r2SCAN predicts that D022 niobium trialuminide has a volume of the unit cell of 126.1 Å³ and a number of atoms in the cell of 8.